Crystal & Symmetry & Method & Result \\
\hline
NaMg(CO$_{3}$)$_{2}$ & R$\bar{3}$ & HSE06 & sizes of the largest moments within atomic spheres (O) 0.11 μB \\
Rb$_{3}$K$_{4}$O$_{4}$ & Amm2 & HSE06 & sizes of the largest moments within atomic spheres (O) 0.57 μB \\
Mn3(P2O7)2 & P1 & HSE06 & sizes of the largest moments within atomic spheres (Mn) 4.12 μB \\
Co$_{2}$(SO$_{4}$)$_{3}$ & R$\bar{3}$c & HSE06 & sizes of the largest moments within atomic spheres (Co) 3.18 μB \\
CsTl$_{2}$CuBr$_{5}$ & I4/mcm & HSE06 & sizes of the largest moments within atomic spheres (Cu) 0.59 μB \\
Tutton salt Rb$_{2}$Mn(SeO$_{4}$)$_{2}$·6H$_{2}$O & - & HSE06 & sizes of the largest moments within atomic spheres (Mn) 4.28 μB \\
Mn$_{2}$VI$_{6}$ & C2/m & HSE06 & sizes of the largest moments within atomic spheres (Mn) 4.63 μB; sizes of the largest moments within atomic spheres (V) 2.71 μB \\
NaAc$_{2}$PtO$_{6}$ & P2$_{1}$/c & HSE06 & sizes of the largest moments within atomic spheres (Pt) 0.38 μB; sizes of the largest moments within atomic spheres (O) 0.11 μB \\
V$_{6}$O$_{7}$F$_{5}$ & P1 & HSE06 & sizes of the largest moments within atomic spheres (V) 1.56 μB \\
Cs$_{2}$KCu$_{2}$Cl$_{6}$ & C2/m & HSE06 & sizes of the largest moments within atomic spheres (Cu) 0.36 μB \\
Na$_{4}$Co$_{7}$O$_{14}$ & P$\bar{6}$ & HSE06 & sizes of the largest moments within atomic spheres (Co) 1.04 μB \\
CuTa$_{2}$F$_{12}$ & P$\bar{1}$ & HSE06 & sizes of the largest moments within atomic spheres (Cu) 0.85 μB \\